{"formula": "tetragonal Mg2SnSiP4", "sg": "I-4", "xc": "DFT (r2SCAN)", "band edge's slope at 300 K (conduction edge at a fixed lattice) [meV/K]": -0.20, "band edge's zero point shift (conduction edge at a fixed lattice) [meV]": -42, "band edge's shift at 300 K (conduction edge at a fixed lattice) [meV]": -83}
{"formula": "1T-ZrS2", "xc": "DFT (r2SCAN)", "band edge's slope at 300 K (conduction edge at a fixed lattice) [meV/K]": -0.07, "band edge's zero point shift (conduction edge at a fixed lattice) [meV]": -55, "band edge's shift at 300 K (conduction edge at a fixed lattice) [meV]": -59}
{"formula": "cubic CaF2", "sg": "Fm-3m", "xc": "DFT (r2SCAN)", "band edge's slope at 300 K (conduction edge at a fixed lattice) [meV/K]": -0.50, "band edge's zero point shift (conduction edge at a fixed lattice) [meV]": -259, "band edge's shift at 300 K (conduction edge at a fixed lattice) [meV]": -332}
{"formula": "orthorhombic SrSi6N8", "sg": "Imm2", "xc": "DFT (r2SCAN)", "band edge's slope at 300 K (valence edge at a fixed lattice) [meV/K]": 0.36, "band edge's zero point shift (valence edge at a fixed lattice) [meV]": 227, "band edge's shift at 300 K (valence edge at a fixed lattice) [meV]": 294}